DFT results

PBEsol+DMFT gives Zr4MoN5 (R-3m, rhombohedral) a γel of 11.69 mJ/(mol K²).
r2SCAN meta-GGA predicts that Y2Mg3In4 (Cmce) has a convex hull distance ΔE_hull of 95 meV atom⁻¹, a cohesive energy of 2.92 eV atom⁻¹, a D(EF) of 0.46 per eV per atom, a bare Sommerfeld coefficient of 9.81 mJ/(mol K²) and a mass density of 5.34 g/cm3.
r2SCAN+rVV10 predicts that CdSn2As2 (R-3m, rhombohedral) has a convex hull distance ΔE_hull of 40 meV atom⁻¹, a cohesive energy of 2.98 eV atom⁻¹, a D(EF) of 0.26 per eV per atom, a bare Sommerfeld coefficient of 3.05 mJ/(mol K²), a mass density of 6.85 g/cm3 and a formation energy per atom including spin-orbit coupling of -0.100 eV atom⁻¹.
PBEsol+DMFT gives the (110) surface of FeCoSb4 (P2/m) (11.2 Å film) a γel of 20.490 mJ/(mol K²).
r2SCAN+rVV10 predicts that Pb2InI5 (I4/mcm, tetragonal) has a heat capacity at constant volume (50 K) of 155.2 J/(mol K), a heat capacity at constant volume (100 K) of 186.4 J/(mol K), a heat capacity at constant volume (200 K) of 196.0 J/(mol K), a heat capacity at constant volume (298 K) of 197.6 J/(mol K), a heat capacity at constant volume (600 K) of 199.2 J/(mol K) and a heat capacity at constant volume (1000 K) of 199.2 J/(mol K).
r2SCAN meta-GGA gives Ni2In-type europium dihydride (EuH2) a convex hull distance ΔE_hull of 35 meV atom⁻¹, a cohesive energy of 2.93 eV atom⁻¹, a D(EF) of 0.06 per eV per atom, a bare Sommerfeld coefficient of 0.45 mJ/(mol K²) and a mass density of 6.78 g/cm3.
r2SCAN meta-GGA gives U2AsON (P3m1, trigonal) a convex hull distance ΔE_hull of 7 meV atom⁻¹, a cohesive energy of 6.41 eV atom⁻¹, a D(EF) of 0.35 per eV per atom, a bare Sommerfeld coefficient of 4.10 mJ/(mol K²), a mass density of 10.85 g/cm3 and a formation energy per atom including spin-orbit coupling of -2.155 eV atom⁻¹.
r2SCAN meta-GGA predicts that Pd5AlSn (P4/mmm, tetragonal) has a convex hull distance ΔE_hull of 79 meV atom⁻¹, a cohesive energy of 4.47 eV atom⁻¹, a D(EF) of 0.30 per eV per atom, a bare Sommerfeld coefficient of 4.97 mJ/(mol K²), a mass density of 10.01 g/cm3 and a formation energy per atom including spin-orbit coupling of -0.556 eV atom⁻¹.
r2SCAN meta-GGA gives MgIr6P4 (P-6m2) a convex hull distance ΔE_hull of 113 meV atom⁻¹, a cohesive energy of 5.75 eV atom⁻¹, a D(EF) of 0.43 per eV per atom, a bare Sommerfeld coefficient of 11.2 mJ/(mol K²), a mass density of 13.93 g/cm3 and a formation energy per atom including spin-orbit coupling of -0.443 eV atom⁻¹.
r2SCAN meta-GGA predicts that BaZrN2 (P4/nmm, tetragonal) has a min. optical phonon freq. at Γ (imag. as negative) of 78.28 cm^-1, a mean linear expansion coefficient α at room temperature of 7.426 10⁻⁶/K, a Grüneisen γ(300 K) of 1.269, a Cp (300 K) of 82.64 J/(mol K) and an entropy at 298.15 K of 102.12 J/(mol K).
r2SCAN meta-GGA gives Fe2Pd3Cu (P4/mmm, tetragonal) a convex hull distance ΔE_hull of 28 meV atom⁻¹, a cohesive energy of 4.38 eV atom⁻¹, a D(EF) of 0.66 per eV per atom, a bare Sommerfeld coefficient of 9.36 mJ/(mol K²) and a mass density of 10.08 g/cm3.
PBEsol+DMFT gives TaMoAsBi (Imm2, orthorhombic) a γel of 8.492 mJ/(mol K²).
r2SCAN meta-GGA predicts that La6Zn5Bi (Cmmm, orthorhombic) has a convex hull distance ΔE_hull of 54 meV atom⁻¹, a cohesive energy of 3.21 eV atom⁻¹, a D(EF) of 0.70 per eV per atom, a bare Sommerfeld coefficient of 19.7 mJ/(mol K²), a mass density of 6.83 g/cm3 and a formation energy per atom including spin-orbit coupling of -0.437 eV atom⁻¹.
r2SCAN meta-GGA predicts that Y4Ag3Ga (R-3m, rhombohedral) has a convex hull distance ΔE_hull of 17 meV atom⁻¹, a cohesive energy of 3.91 eV atom⁻¹, a D(EF) of 0.69 per eV per atom, a bare Sommerfeld coefficient of 12.96 mJ/(mol K²) and a mass density of 6.58 g/cm3.
r2SCAN meta-GGA predicts that YPt3Si (P4mm, tetragonal) has a convex hull distance ΔE_hull of 0.0 meV atom⁻¹, a cohesive energy of 6.33 eV atom⁻¹, a D(EF) of 0.46 per eV per atom, a bare Sommerfeld coefficient of 5.40 mJ/(mol K²), a mass density of 13.2 g/cm3 and a formation energy per atom including spin-orbit coupling of -1.132 eV atom⁻¹.
PBEsol+DMFT gives the (010) surface of TiAl5 (C2/m) (4.3 Å film) a γel of 6.522 mJ/(mol K²).
r2SCAN meta-GGA gives LaMgRhSi2 (I-4m2, tetragonal) a convex hull distance ΔE_hull of 49 meV atom⁻¹, a cohesive energy of 4.86 eV atom⁻¹, a D(EF) of 0.35 per eV per atom, a bare Sommerfeld coefficient of 4.10 mJ/(mol K²) and a mass density of 5.68 g/cm3.
r2SCAN meta-GGA predicts that Na2PdF4 (P21/c, monoclinic) has a 50 K vibrational entropy of 16.1 J/(mol K), a 100 K vibrational entropy of 54.6 J/(mol K), a 200 K vibrational entropy of 129.5 J/(mol K), a 298 K vibrational entropy of 186.2 J/(mol K), a 600 K vibrational entropy of 299.6 J/(mol K) and a 1000 K vibrational entropy of 386.4 J/(mol K).
r2SCAN meta-GGA predicts that Rh6PtGa (C2/m) has a convex hull distance ΔE_hull of 25 meV atom⁻¹, a cohesive energy of 5.33 eV atom⁻¹, a D(EF) of 1.16 per eV per atom, a bare Sommerfeld coefficient of 21.84 mJ/(mol K²), a mass density of 13.14 g/cm3 and a formation energy per atom including spin-orbit coupling of -0.182 eV atom⁻¹.
a learned potential, harmonic, at constant volume, without any electrons' part, on a structure that the potential relaxed and DFT didn't predicts that Y5AlSi6O21 (C2, monoclinic) has a MLIP harmonic CV(298 K) of 548 J/(mol K).
r2SCAN+rVV10 predicts that ordered Sr0.5Ca0.5Se0.5S0.5 (R3m, rhombohedral) has a 50 K vibrational entropy of 6.0 J/(mol K), a 100 K vibrational entropy of 22.2 J/(mol K), a 200 K vibrational entropy of 49.4 J/(mol K), a 298 K vibrational entropy of 67.8 J/(mol K), a 600 K vibrational entropy of 101.8 J/(mol K) and a 1000 K vibrational entropy of 127.0 J/(mol K).
DFT (PBEsol) predicts that SrS2 (I4/mcm) has a min. optical phonon freq. at Γ (imag. as negative) of 49.94 cm^-1, a mean linear expansion coefficient α at room temperature of 14.19 10⁻⁶/K, an α⊥c(300 K) of 10.61 10⁻⁶/K, a linear thermal expansion coefficient parallel to the c axis at room temperature of 21.34 10⁻⁶/K, a Grüneisen γ(300 K) of 1.395 and a Cp (300 K) of 70.23 J/(mol K).
r2SCAN meta-GGA predicts that Sc2V4Ge3C3 (C2/c, monoclinic) has a convex hull distance ΔE_hull of 54 meV atom⁻¹, a cohesive energy of 5.74 eV atom⁻¹, a D(EF) of 0.58 per eV per atom, a bare Sommerfeld coefficient of 16.3 mJ/(mol K²) and a mass density of 5.83 g/cm3.
r2SCAN meta-GGA predicts that CaMgPt2Ga2 (P-3m1, trigonal) has a convex hull distance ΔE_hull of 0.0 meV atom⁻¹, a cohesive energy of 4.36 eV atom⁻¹, a D(EF) of 0.41 per eV per atom, a bare Sommerfeld coefficient of 5.88 mJ/(mol K²), a mass density of 8.71 g/cm3 and a formation energy per atom including spin-orbit coupling of -0.863 eV atom⁻¹.
r2SCAN meta-GGA gives AgB3O5 (Pna21, orthorhombic) a 50 K vibrational entropy of 10.8 J/(mol K), a 100 K vibrational entropy of 32.4 J/(mol K), a 200 K vibrational entropy of 75.6 J/(mol K), a 298 K vibrational entropy of 117.0 J/(mol K), a 600 K vibrational entropy of 222.3 J/(mol K) and a 1000 K vibrational entropy of 321.3 J/(mol K).
PBEsol+DMFT gives LaRu2Si2N (I4/mmm, tetragonal) a γel of 3.630 mJ/(mol K²).
r2SCAN+rVV10 gives chalcopyrite lithium aluminum ditelluride (LiAlTe2) a 50 K vibrational entropy of 24.8 J/(mol K), a 100 K vibrational entropy of 55.2 J/(mol K), a 200 K vibrational entropy of 103.6 J/(mol K), a 298 K vibrational entropy of 138.0 J/(mol K), a 600 K vibrational entropy of 204.4 J/(mol K) and a 1000 K vibrational entropy of 254.4 J/(mol K).
r2SCAN meta-GGA predicts that Mg2GaSi (Amm2, orthorhombic) has a convex hull distance ΔE_hull of 46 meV atom⁻¹, a cohesive energy of 2.86 eV atom⁻¹, a D(EF) of 0.16 per eV per atom, a bare Sommerfeld coefficient of 1.48 mJ/(mol K²) and a mass density of 3.17 g/cm3.
r2SCAN meta-GGA predicts that GdNiGe (Pnma, orthorhombic) has a convex hull distance ΔE_hull of 0.0 meV atom⁻¹, a cohesive energy of 4.95 eV atom⁻¹, a D(EF) of 0.64 per eV per atom, a bare Sommerfeld coefficient of 4.50 mJ/(mol K²) and a mass density of 8.87 g/cm3.
r2SCAN meta-GGA gives CuPd2S4 (Cmmm, orthorhombic) a convex hull distance ΔE_hull of 34 meV atom⁻¹, a cohesive energy of 3.75 eV atom⁻¹, a D(EF) of 0.18 per eV per atom, a bare Sommerfeld coefficient of 2.87 mJ/(mol K²) and a mass density of 5.44 g/cm3.
r2SCAN+rVV10 predicts that La2AsS (R-3m, rhombohedral) has a convex hull distance ΔE_hull of 0.0 meV atom⁻¹, a cohesive energy of 5.82 eV atom⁻¹, a D(EF) of 0.36 per eV per atom, a bare Sommerfeld coefficient of 3.44 mJ/(mol K²) and a mass density of 5.84 g/cm3.
r2SCAN meta-GGA predicts that Ta5Ga2As (Fmmm, orthorhombic) has a convex hull distance ΔE_hull of 17 meV atom⁻¹, a cohesive energy of 6.43 eV atom⁻¹, a D(EF) of 0.57 per eV per atom, a bare Sommerfeld coefficient of 10.72 mJ/(mol K²), a mass density of 14.09 g/cm3 and a formation energy per atom including spin-orbit coupling of -0.405 eV atom⁻¹.